DFT results

Crystal & Space group & System & Functional & Remark & Result \\
\hline
La$_2$B$_3$C$_2$ & P2/m, No. 10 & - & DFT-r2SCAN & - & colour CIELAB (L*) 73; colour CIELAB (a*) -3; colour CIELAB (b*) 0.00; colour CIELAB (C*) 3 \\
Ag2SnTeSe2 & Cmc21 & Sn on Ag's site, in the growth that favours it most & r2SCAN+rVV10 with HSE06 band edges & further charges may be stable & formation energy with Fermi level in mid gap 0.52 eV \\
LaPd$_6$Zn & P4/mmm, No. 123 & - & DFT-r2SCAN & - & interband ε2 (0.5 eV) 39; interband ε2 (0.75 eV) 37; interband ε2 (1 eV) 33; interband ε2 (1.25 eV) 29; interband ε2 (1.5 eV) 25; interband ε2 (2 eV) 18 \\
SrAgScS$_3$ & P2$_1$/m, No. 11 & - & r2SCAN+SOC & The undoped crystal's own electrons and holes change the coefficient by 10 μV/K or more up to 10¹⁸ per cm³ at 900 K, and the second set's often at heavier doping and lower temperature too. Those values hang on the gap, and on giving electrons and holes the same relaxation time. r2SCAN usually makes a gap too narrow. HSE06 gives these bands a gap of 1.61 eV & undoped conductivity over relaxation time (best conducting, 600 K) 0.00068 ×10¹⁸ per Ω m s; undoped conductivity over relaxation time (best conducting, 900 K) 0.029 ×10¹⁸ per Ω m s; undoped conductivity over relaxation time (second, 600 K) 0.00036 ×10¹⁸ per Ω m s; undoped conductivity over relaxation time (second, 900 K) 0.015 ×10¹⁸ per Ω m s; undoped conductivity over relaxation time (third, 600 K) 7.6e-05 ×10¹⁸ per Ω m s; undoped conductivity over relaxation time (third, 900 K) 0.0027 ×10¹⁸ per Ω m s \\
Mg6In2Al & C2/c & - & DFT-r2SCAN & - & calculated band gap 0.0 eV \\
TaNbCo & Fmmm, No. 69 & - & DFT-r2SCAN & - & electrons per atom (filled shells, Ta 5d) 4.0; band centre from the Fermi level (filled shells, Ta 5d) -2.23 eV; electrons per atom (filled shells, Nb 4d) 4.3; band centre from the Fermi level (filled shells, Nb 4d) -2.19 eV; electrons per atom (filled shells, Co 3d) 7.8; band centre from the Fermi level (filled shells, Co 3d) -2.16 eV \\
Ba$_5$Ga$_6$O$_{14}$ & Cmc2$_1$, No. 36 & - & DFT-r2SCAN & - & powder d 0.15 pm/V; largest d with pump and harmonic polarised alike 0.25 pm/V; Miller ratio 0.011 pm/V \\
La3GeTe2 & C2/c & - & r2SCAN+rVV10 & - & plasma frequency 3.14 eV; rms Fermi velocity 5.83 ×10⁵ m/s; resistivity times mean free path 29.6 ×10⁻¹⁶ Ω m²; lowest plasma frequency 3.04 eV; highest plasma frequency 3.30 eV; resistivity times mean free path along best axis 26.7 ×10⁻¹⁶ Ω m² \\
SrSnF$_4$ & P4/nmm, No. 129 & - & r2SCAN+rVV10 and r2SCAN & - & electron Frohlich coupling 4.95; electron polaron binding 217 meV; hole Frohlich coupling 9.08; mean longitudinal polar phonon 41 meV \\
VAlB4 & P6/mmm & - & DFT-r2SCAN & - & field gradient Vzz (V) -0.87 ×10²¹ V/m²; field gradient's asymmetry (V) 0.54; quadrupole coupling size (V) 1.09 MHz; highest NQR line (V) 0.227 MHz; field gradient Vzz (Al) 0.85 ×10²¹ V/m²; field gradient's asymmetry (Al) 0.03 \\
Y2Ru3Ga5 & Ibam & - & DFT-r2SCAN & - & magnetisation 0.031 T; spin polarisation at Fermi level -3 % \\
CuAg$_5$ & C2/m, No. 12 & - & DFT-r2SCAN & - & interband ε2 (0.5 eV) 22; interband ε2 (0.75 eV) 4.8; interband ε2 (1 eV) 1.8; interband ε2 (1.25 eV) 0.81; interband ε2 (1.5 eV) 0.44; interband ε2 (2 eV) 0.48 \\